First-principles data

formula; symmetry; functional; mean Bader charge (La) [e]; mean Bader charge (Ga) [e]; mean Bader charge (Sn) [e]
La6GaSn; P4/mmm; r2SCAN; 0.59; -1.72; -1.83